ordered Mn₃Si₁.₅Ge₀.₅ (space group R3m) was studied in r²SCAN, where its cell volume (hexagonal axes) equals 423.5 Å³ and its number of atoms in the cell equals 30.
VSi (space group P2₁3) was studied in GGA-PBEsol, where its cell volume (Z = 4) equals 103.5 Å³ and its volume per atom equals 12.94 Å³.
Within r2SCANh, TiTaO₃N (space group P2₁2₁2₁) is found to have a cell volume of 242.6 Å³, a number of atoms in the cell of 24 and a volume per atom of 10.11 Å³.
Within Stillinger-Weber (force field), CdZn2Te2Se (space group P3m1) is found to have a cell volume of 168.3 Å³ and a number of atoms in the cell of 6.
Sc₆In₂CN (space group P4/mmm) was studied in r2SCAN+rVV10, where its cell volume equals 181.7 Å³, its number of atoms in the cell equals 10 and its volume per atom equals 18.17 Å³.
Within r2SCAN+rVV10, TaOF₃ (space group Cmcm) is found to have a cell volume (Z = 4) of 255.6 Å³.
CaCoF₆ (space group R-3) was studied in r2SCAN+U, where its cell volume (hexagonal axes) equals 314.6 Å³ and its number of atoms in the cell equals 24.
KLiMnCl₆ (space group P312) was studied in GGA-PBEsol, where its cell volume (Z = 1) equals 230.5 Å³.